r2SCAN+rVV10 run on AgGaSn2Bi4 in Cm finished: volume of the unit cell = 4946 Å³, number of atoms in the cell = 160
optB88-vdW run on In2O3 in R3m finished: volume of the unit cell (hexagonal axes, 15 atoms) = 210.7 Å³, volume per atom = 14.04 Å³
PBEsol run on RbHI2 in I4/mcm finished: unit cell volume (16 atoms) = 585.7 Å³
r2SCAN run on Ta3NbW in C2/m finished: unit cell volume (Z = 4) = 350.0 Å³